When trigonal ordered MoS0.5Se0.5Te in P3m1 is calculated with rev-vdW-DF2, the unit cell volume is 132.0 Å³ and the number of atoms in the cell is 6.